First-principles data

crystal & symmetry & case & theory & remark & result \\
\hline
K$_4$AgPu$_3$O$_{12}$ & No. 229 & - & r2SCAN meta-GGA & - & hull distance 0.0 meV atom⁻¹; cohesive energy of the solid 4.84 eV atom⁻¹; D$_{calc}$ 6.34 g/cm^3; ΔH$_f$ (incl. SOC) -2.410 eV atom⁻¹ \\
nickel(II) metavanadate (NiV$_2$O$_6$) & No. 136 & - & r²SCAN+U & - & average QTAIM atomic volume of Ni 8.3 Å³; average QTAIM atomic volume of V 6.1 Å³; average QTAIM atomic volume of O 11.3 Å³ \\
Na2SrMnV2O8 & P21/c & - & r²SCAN+U & - & m*$_{DOS}$ (electrons) 10 m0; N$_c$ at 300 K 8.3e+20 cm⁻³; energy difference from the first conduction band to the next with the same spin 0.00 eV; opposite-spin CB edge relative to the overall CB minimum 0.02 eV; valence-band hole effective mass 5.5 m0; valence band DOS mass 3.2 m0 \\
HfPd$_3$Ga$_2$ & No. 164 & - & r2SCAN meta-GGA & - & ε′(633 nm) -1.8; imaginary permittivity ε″ at 633 nm 13 \\
AgCuZn$_4$ & No. 12 & (100) plane strained biaxially by -4.5% & HSE06 hybrid DFT & doubtful: it relaxed to a cell whose proportions differ from the given one's by over 8% & atomic volume 14.4 Å³ per atom \\
Li2Zn3F8 & P4332 & - & r2SCAN meta-GGA & - & magnetization M 0.00 Bohr magnetons per atom \\
RuCoCuAl & No. 99 & shear strain of +1.5% between the [001] and [110] directions & DFT (PBEsol) & - & mean nearest-neighbour distance 2.458 angstrom; minimum first-shell distance around Cu 2.427 angstrom; distance from Cu to its farthest first-shell neighbor 3.004 angstrom \\
BaAuZn & No. 71 & - & r2SCAN meta-GGA & - & ε′(633 nm) -8.1; imaginary permittivity ε″ at 633 nm 11 \\
NiV$_2$S$_4$ & No. 12 & - & r2SCAN meta-GGA & - & average QTAIM atomic volume of Ni 10.2 Å³; average QTAIM atomic volume of V 9.3 Å³; average QTAIM atomic volume of S 20.9 Å³ \\
LiMnS$_2$ & No. 58 & - & r2SCAN meta-GGA & - & effective mass of electrons along the crystallographic c axis 0.60 m0; electron effective mass along [010] 4.3 m0; m$_e$* along a 6.7 m0 \\
Nb3Se2 & I4/mmm & - & optB86b-vdW & - & D$_{calc}$ 7.45 g/cm^3; decomposition energy (negative if stable) 24 meV atom⁻¹; DOS at the Fermi level 0.40 per eV per atom \\
YSc$_5$AlN$_7$ & No. 160 & uniaxial ε_[1$\bar{1}$00] = -3%, ε$_⊥$ = 0 & MACE-MPA-0 (machine-learned potential) & - & total energy per atom referenced to zero strain 13.17 meV atom⁻¹; uniaxial stress σ (positive in tension) -12.60 GPa \\
Hg$_3$InAsSCl$_4$ & No. 186 & - & r²SCAN+rVV10 & - & calculated E$_{gap}$ 2.48 eV \\
nickel tantalate (NiTa$_2$O$_6$) & No. 150 & - & r²SCAN+U & - & F$_{vib}$ including zero-point energy at 50 K 70 meV atom⁻¹; F$_{vib}$ including zero-point energy at 100 K 69 meV atom⁻¹; F$_{vib}$ including zero-point energy at 200 K 61 meV atom⁻¹; F$_{vib}$ including zero-point energy at 298 K 45 meV atom⁻¹; F$_{vib}$ including zero-point energy at 600 K -36 meV atom⁻¹; F$_{vib}$ including zero-point energy at 1000 K -200 meV atom⁻¹ \\
Rh$_2$Pt$_6$Sn & No. 136 & - & r2SCAN meta-GGA & - & Fermi-level DOS including spin-orbit effects 1.05 per eV per atom \\
L21 GdPd$_2$In & - & (001) plane strained biaxially by +2% & HSE06 hybrid DFT & without LO-TO splitting & highest optical phonon frequency at Γ 141 cm-1 \\